SrCaSn2O6 in P4/mmm, #123 was studied in SCAN, where its cell volume equals 131.6 Å³ and its number of atoms in the cell equals 10.